| crystal | symmetry | functional | result |
|---|---|---|---|
| CaZnOS | #29 | r²SCAN | average volume of calcium atoms by Bader partitioning 13.0 Å^3; average volume of zinc atoms by Bader partitioning 11.6 Å^3; average volume of oxygen atoms by Bader partitioning 14.7 Å^3; average volume of sulfur atoms by Bader partitioning 31.4 Å^3 |
| CsScGeS3 | P21/m | r²SCAN+rVV10 | average volume of cesium atoms by Bader partitioning 35.7 Å^3; average volume of scandium atoms by Bader partitioning 10.1 Å^3; average volume of germanium atoms by Bader partitioning 17.4 Å^3; average volume of sulfur atoms by Bader partitioning 30.8 Å^3 |
| Ba₆SbS₄ | #63 | r²SCAN+rVV10 | average volume of barium atoms by Bader partitioning 30.7 Å^3; average volume of antimony atoms by Bader partitioning 59.4 Å^3; average volume of sulfur atoms by Bader partitioning 37.6 Å^3 |
| SrSc₄Mg₅ | #123 | r²SCAN | average volume of strontium atoms by Bader partitioning 24.3 Å^3; average volume of scandium atoms by Bader partitioning 19.3 Å^3; average volume of magnesium atoms by Bader partitioning 30.9 Å^3 |